Simulation summary

Task: estimate the r2SCAN result for Sc4RhPd2Zn (space group R-3m, no. 166).
Answer: number of electrons in occupied 3d states per Zn atom 9.9 and Zn 3d-band center vs. EF (occupied states) -7.44 eV

Task: estimate the r²SCAN+rVV10 result for V2WSe4S2 (space group P3m1, no. 156).
Answer: ρ 6.08 g cm⁻³